Simulation summary

- sinhalite (MgAlBO₄): HSE minimum vertical separation between the two lowest conduction bands near the CBM (HSE06, up to 5 eV) 1.52 eV